First-principles data

Formula & Symmetry & Method & Remark & Result \\
\hline
K$_{4}$SeI$_{2}$ & Cmce, No. 64 & r2SCAN+rVV10 & - & net magnetic moment 0.00 μB per formula unit \\
Ni$_{2}$LaBaP$_{2}$ & P6$_{3}$/mmc, No. 194 & DFT (r2SCAN) & - & net moment 0.00 μB/formula unit \\
Co$_{6}$NbTaSc$_{4}$ & I4/mmm, No. 139 & PBEsol+SOC & another spin order may be lower & total spin moment 3.76 μB per formula unit \\
ReTiBa$_{2}$O$_{6}$ & Cmcm, No. 63 & r2SCAN+U & - & total spin moment 0.00 μB per formula unit \\
K$_{2}$Mn(SO$_{4}$)$_{2}$·2H$_{2}$O & P-1, No. 2 & DFT (r2SCAN) & in its own antiferromagnetic order & magnetic moment per formula unit 0.00 μB \\
TiIn$_{2}$CrO$_{6}$ & P-6m2, No. 187 & DFT (PBEsol) & another spin order may be lower & magnetic moment 3.23 μB per formula unit \\
La4AuSn & P21/m & DFT (r2SCAN) & - & magnetic moment 0.09 μB per formula unit \\
IrNiB & Fdd2, No. 43 & DFT (r2SCAN) & - & M$_{tot}$ per f.u. 0.35 μ_B \\
Mg2Mo3O8 & P63mc & PBE0 & - & total magnetic moment 0.00 μB/formula unit \\
Cu6IO8Br & Fm-3m & DFT (r2SCAN) & - & net moment per formula unit 0.00 μB \\
LiWF5 & C2/c & r2SCAN+U & - & magnetic moment 0.00 μB/formula unit \\
In$_{2}$IrSc$_{8}$ & Immm, No. 71 & DFT (r2SCAN) & - & magnetic moment 3.93 μB/formula unit \\
FeLi$_{4}$H$_{6}$ & R-3c, No. 167 & r2SCAN+rVV10 & - & total magnetic moment 0.00 μB/formula unit \\
Al2Si8C9O & Cm & r2SCAN+rVV10 & - & magnetic moment 0.00 μB per formula unit \\
NiCoFe$_{2}$ & Pmmm, No. 47 & HISS & - & magnetic moment per formula unit 8.78 μB \\
IrBa$_{3}$O$_{6}$ & Fm-3m, No. 225 & TPSS & other calculations of this phase find no net moment & magnetic moment per formula unit 2.98 μB \\